Simulation summary

compound & symmetry & method & result \\
\hline
BaSrIr & R$\bar{3}$m & vdW-DF-cx & unit-cell volume (hexagonal axes, 18 atoms) 567.4 Å³; volume per atom 31.52 Å³ \\
Ti$_3$Nb$_5$C$_4$ & P3m1 & DFT (PBE) & unit-cell volume 163.1 Å³; number of formula units Z 1 \\
NbCuGe$_2$ & P4/nmm & r2SCAN meta-GGA & unit-cell volume 121.2 Å³; number of formula units Z 2 \\
nickel monoselenide & R3m & r2SCAN meta-GGA & unit-cell volume (hexagonal axes, 18 atoms) 287.6 Å³ \\
Na$_2$UTcO$_6$ & P2$_1$/c & r2SCAN+U & unit-cell volume (Z = 2) 249.2 Å³; volume per atom 12.46 Å³ \\
Ta$_5$Ru & Cmmm & HSE06 hybrid DFT & unit-cell volume 205.3 Å³; number of atoms in the cell 12 \\
Sn$_2$C & Imma & PET-MAD-S 1.6 (machine-learned potential) & unit-cell volume (Z = 4) 252.0 Å³; volume per atom 21.00 Å³ \\
CrCoPd$_2$ & P4/mmm & MS-PBEl & unit-cell volume 55.56 Å³; number of atoms in the cell 4; volume per atom 13.89 Å³ \\
Ag2HgSnTe4 & Amm2 & r2SCAN meta-GGA & unit-cell volume (16 atoms) 545.8 Å³ \\
Zn5STe4 & Imm2 & r2SCAN meta-GGA & unit-cell volume 531.5 Å³; number of formula units Z 2 \\
Ba$_6$RhP & R$\bar{3}$ & r2SCAN meta-GGA & unit-cell volume (hexagonal axes) 1208 Å³; number of atoms in the cell 24; volume per atom 50.32 Å³ \\
La$_2$MgAu$_3$Sn$_4$ & P$\bar{4}$m2 & r2SCAN meta-GGA & unit-cell volume 246.8 Å³; number of formula units Z 1; volume per atom 24.68 Å³ \\
Co$_{23}$B$_6$ & Fm$\bar{3}$m & r2SCAN meta-GGA & unit-cell volume (Z = 4) 1116 Å³ \\
Gd3Ni3AlGa2 & Amm2 & PET-OMat-S (machine-learned potential) & unit-cell volume (18 atoms) 331.5 Å³; volume per atom 18.42 Å³ \\
Ti2WNi & Fm-3m & MS-B86bl & unit-cell volume (Z = 4) 232.8 Å³ \\
Sr2SiO4 & P21/m & DFT (PBEsol) & unit-cell volume (Z = 2) 204.3 Å³ \\
In$_2$IrO$_5$ & C2/c & r2SCAN meta-GGA & unit-cell volume 1904 Å³; number of atoms in the cell 160 \\
Sr4Mg6F19 & I23 & r2SCAN meta-GGA & unit-cell volume 766.8 Å³; number of atoms in the cell 58 \\
Sr2Fe4P3Br3 & Amm2 & PET-OMat-S (machine-learned potential) & unit-cell volume (Z = 2) 534.0 Å³; volume per atom 22.25 Å³ \\
Ge$_2$V$_2$Te$_5$ & P$\bar{3}$m1 & DFT-LDA & unit-cell volume (9 atoms) 214.5 Å³; volume per atom 23.83 Å³ \\
GaSbSe & Pm & r2SCAN+D3(BJ) & unit-cell volume (6 atoms) 175.5 Å³ \\
ZrTi$_4$C$_5$ & I4/m & DFT (PBEsol) & unit-cell volume 210.1 Å³; number of formula units Z 2 \\
TiCoBi & F-43m & DFT-LDA & unit-cell volume (Z = 4) 205.1 Å³; volume per atom 17.10 Å³ \\
W$_3$MoO$_{12}$ & I4mm & SevenNet-l3i5 (machine-learned potential) & unit-cell volume 464.0 Å³; number of formula units Z 2 \\
Ca2ZnSn & P4/mmm & DFT (PBEsol) & unit-cell volume (Z = 1) 102.2 Å³ \\
Ba$_4$Pt$_4$CdZn$_2$In & P222 & r2SCAN meta-GGA & unit-cell volume 318.2 Å³; number of formula units Z 1 \\
CaLa$_2$Zn$_8$ & Immm & r2SCAN meta-GGA & unit-cell volume (22 atoms) 460.5 Å³ \\
Ti5Co6Ni2Cu2In5 & I-4m2 & DFT (PBEsol) & unit-cell volume (40 atoms) 550.4 Å³ \\
GeSi$_3$C$_3$Sn & Pmm2 & rVV10 & unit-cell volume 125.5 Å³; number of atoms in the cell 8; volume per atom 15.68 Å³ \\
Pb$_3$SnTi$_2$O$_9$ & Cmmm & PBEsol+U & unit-cell volume (30 atoms) 385.0 Å³ \\
ordered W$_{0.5}$Mo$_{0.5}$N & P$\bar{3}$m1 & SevenNet-l3i5 (machine-learned potential) & unit-cell volume (4 atoms) 41.18 Å³; volume per atom 10.30 Å³ \\
argentic oxide & P4$_2$/mmc & DFT (PBEsol) & unit-cell volume 57.14 Å³; number of formula units Z 2 \\